Calculated properties

Cl interstitial at the TiSi(111)/Si(001) interface, 1.12 x 10^14 cm^-2 by r2SCAN (remark: another sort of site lies lower; a lone dopant may differ; an idealized interface; this method failed its lab check) → ΔE for impurity transfer (bulk Si → bulk TiSi) 1.72 eV, change in electron barrier height upon doping -0.01 eV